Simulation summary

We ran r2SCAN+rVV10 on CsThTe4 [Cmcm] and found that its unit cell volume (24 atoms) is 982.3 Å³ and its volume per atom is 40.93 Å³.
When O6PbY2Zr [R32] is calculated with MACE-MPA-0 (machine-learned potential), the unit cell volume (hexagonal axes) is 457.8 Å³, the number of atoms in the cell is 30 and the volume per atom is 15.26 Å³.
We ran PBE+D3 on Ir3Ge7-type Mo3Sb7 and found that its unit cell volume (40 atoms) is 867.2 Å³ and its volume per atom is 21.68 Å³.
When cubic CsSnCl3 [Pm-3m] is calculated with vdW-DF3-opt2, the unit cell volume (Z = 1) is 169.3 Å³.
When Al2RhRu2Ti [P4mm] is calculated with HSE06, the unit cell volume is 81.27 Å³ and the number of formula units Z is 1.
We ran optPBE-vdW on Cd2Hg3S8Zn3 [P3m1] and found that its unit cell volume is 390.8 Å³ and its number of formula units Z is 1.
When AgV [P4/nmm] is calculated with LDA, the unit cell volume (4 atoms) is 57.61 Å³ and the volume per atom is 14.40 Å³.
We ran r2SCAN+rVV10 on Ag5Cl12U [P-1] and found that its unit cell volume (18 atoms) is 446.9 Å³.
We ran r2SCAN on Ni3Sc6Zn2 [I4/mmm] and found that its unit cell volume is 384.1 Å³ and its number of atoms in the cell is 22.
When BiIn4Sb2Se [I-42m] is calculated with r2SCAN, the unit cell volume is 574.5 Å³, the number of atoms in the cell is 16 and the volume per atom is 35.90 Å³.
When As3InW [R-3c] is calculated with PBEsol, the unit cell volume (hexagonal axes) is 637.9 Å³, the number of formula units Z is 6 and the volume per atom is 21.26 Å³.
When Na3NbS2Se2 [Fmm2] is calculated with HSE06, the unit cell volume is 796.3 Å³ and the number of atoms in the cell is 32.
When FeB-type PtY is calculated with r2SCAN, the unit cell volume is 176.5 Å³ and the number of formula units Z is 4.
When N2O3Ti4 [Pmmm] is calculated with r2SCAN, the unit cell volume is 180.4 Å³ and the number of atoms in the cell is 18.
We ran r2SCAN+U on AlCu2O4 [P2/m] and found that its unit cell volume is 81.76 Å³ and its number of atoms in the cell is 7.
We ran HSE06 on As8Ge4Mg3Zn [P1] and found that its unit cell volume is 388.8 Å³, its number of formula units Z is 1 and its volume per atom is 24.30 Å³.
We ran r2SCAN on H4K2N2O2Si [P21/c] and found that its unit cell volume is 499.0 Å³ and its number of formula units Z is 4.
When Cu2ZnZr [Fm-3m] is calculated with HSE06, the unit cell volume is 238.9 Å³ and the number of formula units Z is 4.
When Co2La3O7 [Cmcm] is calculated with PBE+U, the unit cell volume is 627.8 Å³ and the number of formula units Z is 4.
We ran optB86b-vdW on As2LiSn2 [R-3m] and found that its unit cell volume (hexagonal axes, Z = 3) is 352.2 Å³.
When Au7Zn [C2/m] is calculated with r2SCAN+rVV10, the unit cell volume (16 atoms) is 269.1 Å³.
When C2HfMo2N2Ta [C2/m] is calculated with r2SCAN, the unit cell volume is 347.3 Å³ and the number of atoms in the cell is 32.
When Bi4O24SbSr8Ta3 [P-1] is calculated with HSE06, the unit cell volume (Z = 1) is 586.4 Å³.
We ran RPBE on PdTe2 [P-3m1] and found that its unit cell volume (3 atoms) is 78.14 Å³ and its volume per atom is 26.05 Å³.